formula	method	unit-cell volume (12 atoms) [Å³]
lautite (CuAsS)	DFT (LDA)	220.9